Simulation summary

DFT-HSE06 run on cesium copper thorium selenide (CsCuThSe3) in No. 63 finished: calculated least direct gap = 2.60 eV, calculated band gap with spin-orbit coupling = 2.49 eV, calculated least direct gap with spin-orbit coupling = 2.57 eV